First-principles data

compound	symmetry	theory	result
manganese tungsten fluoride (Mn2WF7)	C2/m	r2SCAN+U	crystallographic density D_x 4.56 g cm⁻³; energy above the convex hull of competing phases 43 meV/atom
actinium gallium germanide (AcGaGe)	P-6m2	r2SCAN meta-GGA	crystallographic density D_x 8.03 g cm⁻³; cohesive energy 4.17 eV per atom; N(E_F) 0.331 per eV per atom
3R-Ta2CS2	R-3m	r2SCAN+rVV10	crystallographic density D_x 9.19 g cm⁻³; cohesive energy 7.15 eV per atom; N(E_F) 0.13 per eV per atom
lithium silver cobalt oxide (LiAgCo2O4)	P6_3/mmc	r2SCAN+U	crystallographic density D_x 6.54 g cm⁻³; energy above the convex hull of competing phases 3 meV/atom
Cs2MoO8P2	Pba2	r2SCAN+U	crystallographic density D_x 4.04 g cm⁻³
CaAl2Si2-type Mg2BaAs2	-	DFT (PBEsol)	crystallographic density D_x 4.221 g cm⁻³; average nearest-neighbor distance 2.822 Å; unit cell dimension a 4.464 Å; lattice constant c 7.655 Å; average of the 4 shortest interatomic distances from the As site 2.704 Å
LiGe2BrCl2	P-3m1	r2SCAN+D4	crystallographic density D_x 3.12 g cm⁻³; energy above the convex hull of competing phases 50 meV/atom
sodium rhodium fluoride (NaRhF6)	R-3	r2SCAN meta-GGA	crystallographic density D_x 3.52 g cm⁻³; energy above the convex hull of competing phases -40 meV/atom; cohesive energy 3.47 eV per atom